First-principles data

vanadium ditelluride [P-3m1] was studied in r2SCAN+D4, where its unit cell volume equals 78.51 Å³ and its number of atoms in the cell equals 3.